Calculated properties

Q: What does r²SCAN give for MgHfAu6 (No. 12)?
A: The ε1 at 633 nm is -7.4 and the dielectric loss factor ε″ at 633 nm wavelength is 21.

Task: estimate the r2SCAN+rVV10 result for Y2Te5 (No. 63).
Answer: ε1 at 633 nm 0.51 and dielectric loss factor ε″ at 633 nm wavelength 3.3

Task: estimate the r²SCAN result for Ni3Pd3Sn2 (No. 47).
Answer: ε1 at 633 nm -12 and dielectric loss factor ε″ at 633 nm wavelength 29

Task: estimate the r²SCAN result for Y4Ge2C (Cmce).
Answer: ε1 at 633 nm 7.7 and dielectric loss factor ε″ at 633 nm wavelength 14

Task: estimate the r²SCAN result for YScSe2 (No. 166).
Answer: ε1 at 633 nm -4.4 and dielectric loss factor ε″ at 633 nm wavelength 2.6

Task: estimate the r²SCAN result for Pd2Au5Ga (No. 55).
Answer: ε1 at 633 nm -8.0 and dielectric loss factor ε″ at 633 nm wavelength 13

Task: estimate the r²SCAN result for SrPd2SnP (No. 129).
Answer: ε1 at 633 nm -7.6 and dielectric loss factor ε″ at 633 nm wavelength 10

Task: estimate the r²SCAN result for NpAm4O10 (I4/mmm).
Answer: dielectric loss factor ε″ at 633 nm wavelength 1.4